Simulation summary

At the r²SCAN level, a neutral Ca vacancy in CaYRhPd in F-43m (32-atom cell) shows an average displacement of first-nearest-neighbor atoms away from the defect site of 0.031 Å and a maximum change in position of a host atom of 0.155 Å.
According to r²SCAN, a neutral Sn vacancy (V_Sn) in CuSnTi2 in P4/mmm (32-atom simulation cell) has an average displacement of first-nearest-neighbor atoms away from the defect site of -0.064 Å and a maximum change in position of a host atom of 0.143 Å.
At the r²SCAN level, a neutral Ni-on-Co antisite in CoPtNi3Al3 in P4mm (32-atom cell) shows an average displacement of first-nearest-neighbor atoms away from the defect site of 0.010 Å and a maximum change in position of a host atom of 0.013 Å.
At the r²SCAN level, a neutral Ga vacancy (V_Ga) in GaPtSi in F-43m (48-atom simulation cell) shows an average displacement of first-nearest-neighbor atoms away from the defect site of -0.103 Å and a maximum change in position of a host atom of 0.103 Å.
According to GGA-PBEsol, a neutral I vacancy (V_I) (4-fold site) in monoclinic CdCs2I4 in P21/m (28-atom simulation cell) has an average displacement of first-nearest-neighbor atoms away from the defect site of -0.519 Å and a maximum change in position of a host atom of 0.560 Å.
At the r²SCAN level, a neutral Al vacancy (V_Al) (site 2 of 3) in AlAs2Ga in P1 (24-atom simulation cell) shows an average displacement of first-nearest-neighbor atoms away from the defect site of -0.053 Å and a maximum change in position of a host atom of 0.095 Å.
At the r²SCAN level, a neutral Si vacancy (site 1 of 8) in TiV2WSi8 in P2 (36-atom cell) shows an average displacement of first-nearest-neighbor atoms away from the defect site of -0.046 Å and a maximum change in position of a host atom of 0.244 Å.
At the r²SCAN level, neutral Sn on the Ca site (Sn_Ca) (site 1 of 4) in Ca7GeN2Sn2 in Cmmm (24-atom simulation cell) shows an average displacement of first-nearest-neighbor atoms away from the defect site of 0.099 Å and a maximum change in position of a host atom of 0.267 Å.